First-principles data

Task: estimate the PBEsol result for Ba6SbB3S12 [P2_1/c].
Answer: unit cell volume (Z = 4) 2165 Å³

Task: estimate the PBEsol result for Ta4AuIn3 [P4/mmm].
Answer: conventional cell volume 147.5 Å³ and number of atoms in the cell 8

Task: estimate the PET-OMat-S+D3(BJ) (machine-learned potential) result for Ba3SrNb2O9 [P63/mmc].
Answer: conventional cell volume 506.5 Å³, number of formula units Z 2 and volume per atom 16.88 Å³

Task: estimate the MACE-MPA-0 (machine-learned potential) result for L12 Ni3Ge.
Answer: unit cell volume 45.74 Å³, number of formula units Z 1 and volume per atom 11.44 Å³

Q: What does GFN1-xTB (tight binding) give for Ga2AlAs3 [P3m1]?
A: The cell volume (6 atoms) is 139.4 Å³.

Task: estimate the r2SCAN result for Al2InGaPSb3 [Amm2].
Answer: cell volume V 453.3 Å³, number of atoms in the cell 16 and volume per atom 28.33 Å³

Task: estimate the PBE+U result for Hf2PbBaO6 [Pmm2].
Answer: conventional cell volume (Z = 1) 147.9 Å³ and volume per atom 14.79 Å³

Q: What does r2SCAN give for LiTi2As3 [P-4m2]?
A: The volume of the conventional unit cell (6 atoms) is 98.04 Å³.